Computed values

Calculations on Ni₆Cu₂N in Fm3̄m, No. 225 with r2SCAN yield an incompressibility of 216 GPa.

With r2SCAN+rVV10, we obtain for a Cu (110)/BeSe (110) stack a shortest interatomic distance across the interface of 2.37 angstrom and an interface dipole of -0.14 eV.

With r2SCAN, we obtain for MgNi₆Ga₅ in Cmmm, No. 65 a width of the hyperbolic frequency range of 0.00 eV and an average imaginary part of the interband relative permittivity (800–2500 nm) of 15.

With r2SCAN+rVV10, we obtain for Li4AgBr5 in P3m1 an average QTAIM atomic volume of Li of 3.8 Å3, an average QTAIM atomic volume of Ag of 24.2 Å3 and an average QTAIM atomic volume of Br of 42.8 Å3.

With r2SCAN, we obtain for silver bismuth disulfide in I4₁/amd, No. 141 a convex hull distance ΔE_hull of 41 meV atom⁻¹, a cohesive energy of 3.04 eV/atom, a calculated density of 7.04 g/cm^3 and a formation energy with SOC of -0.203 eV/atom. Experiment gives AgBiS2 (matildite, P-3m1) a density of 6.9 g/cm³ (specific gravity of mineral). Experiment gives AgBiS2 (phase not stated) a formation enthalpy of -118.6 kJ/mol (298 K, EMF).

With r2SCAN, we obtain for LaHf₂Ni₉ in R3̄m, No. 166 a mean atomic volume of 13.6 Å³/atom.

With r2SCAN, we obtain for Sc₆WO₁₂ in R3̄, No. 148 an average linear coefficient of thermal expansion (CTE) at 100 K of 2.4 ×10⁻⁶ K⁻¹, an average linear coefficient of thermal expansion (CTE) at 200 K of 5.5 ×10⁻⁶ K⁻¹, an average linear coefficient of thermal expansion (CTE) at 300 K of 7.2 ×10⁻⁶ K⁻¹, an average linear coefficient of thermal expansion (CTE) at 400 K of 8.0 ×10⁻⁶ K⁻¹, an average linear coefficient of thermal expansion (CTE) at 500 K of 8.4 ×10⁻⁶ K⁻¹ and an average linear coefficient of thermal expansion (CTE) at 700 K of 8.9 ×10⁻⁶ K⁻¹.

With r2SCAN shifted to the HSE06 gap + spin-orbit coupling, we obtain for LiSrBiS3 in P21/m a computed absorption onset energy minus bandgap of 0.05 eV, an energy at which direct absorption first reaches 10 per micrometre of 2.38 eV, an α_dir(589 nm) of 2.8 per μm and a theoretical maximum power conversion efficiency of a 0.5 μm thick solar cell from direct absorption of 22.4 %.